formula  symmetry  functional  unit cell volume [Å³]  number of formula units Z
4H-tin disulfide  P6$_{3}$mc  PET-OMat-S+D3(BJ) (machine-learned potential)  136.0  2